crystal & space group & theory & √⟨u_a²⟩ of Na at 298 K [Å] & Na rms displacement from equilibrium along b, ⟨u_b²⟩^(1/2), at 298 K [Å] & r.m.s. amplitude of thermal vibration of Na along the c-axis at T = 298 K [Å] & √⟨u_a²⟩ of Si at 298 K [Å] & Si rms displacement from equilibrium along b, ⟨u_b²⟩^(1/2), at 298 K [Å] & r.m.s. amplitude of thermal vibration of Si along the c-axis at T = 298 K [Å] \\
\hline
sodium disilicate (Na$_2$Si$_2$O$_5$) & P2$_1$/c & r²SCAN & 0.110 & 0.113 & 0.113 & 0.074 & 0.073 & 0.081 \\